First-principles data

Formula, Symmetry, Theory, Remark, Result
Sr3As4, Fdd2, r²SCAN+rVV10, -, crystal density 4.72 g/cm^3; energy relative to competing phases -11 meV atom⁻¹; crystal binding energy relative to isolated atoms 3.75 eV per atom
Ge0.29As0.34Te0.37 glass, -, r²SCAN+rVV10, a learned potential made the glass, mass per unit volume 5.199 g/cm^3; Young's modulus of elasticity 27.540 GPa; ⟨CN⟩ 2.947; mean bond length ⟨d⟩ 2.581 Å; energy of formation from the elements 0.079 eV per atom
Ge6W8Mo3As6Te6Se2S14, P3, r²SCAN+rVV10, -, crystal density 6.79 g/cm^3; energy relative to competing phases 26 meV atom⁻¹; crystal binding energy relative to isolated atoms 4.76 eV per atom
tetragonal O6 Pt1 Sn2, "P4_2/mnm, tetragonal", DFT-r2SCAN, -, crystal density 8.33 g/cm^3; energy relative to competing phases 11 meV atom⁻¹; crystal binding energy relative to isolated atoms 4.69 eV per atom